Computed values

According to r2SCAN+rVV10, triclinic C₇H₁₂AgBrN₂O₇S [P1̄, No. 2] has an E(VB) − E(VB−1) of 0.04 eV.